DFT results

| compound | space group | method | κL along a at 300 K (HSE06, BTE) [W/m-K] | HSE06-BTE κl ∥ b at 300 K [W/m-K] | κL along c at 300 K (HSE06, phonon BTE) [W/m-K] | phonon mean free path at 50% cumulative lattice thermal conductivity at 300 K (BTE, HSE06) [nm] | HSE06-BTE average κ_lat at 300 K with no isotope scattering [W/m-K] | τ_4ph⁻¹/τ_tot⁻¹ for heat-carrying phonons at T = 300 K (HSE06, Boltzmann equation) [%] |
|---|---|---|---|---|---|---|---|---|
| CaY2Te4 | P2/m | HSE06 | 3.28 | 3.93 | 2.31 | 23.4 | 3.10 | 7.3 |
| ordered Ga0.75Al0.25P | No. 215 | HSE06 | 62.15 | 62.15 | 62.15 | 868.6 | 64.34 | 8.5 |
| MgSnN2 | Pna21 | HSE06 | 46.19 | 44.91 | 48.94 | 409.5 | 51.37 | 2.5 |
| CdP4 | No. 14 | HSE06 | 0.56 | 1.31 | 1.15 | 2.4 | 1.01 | 23.9 |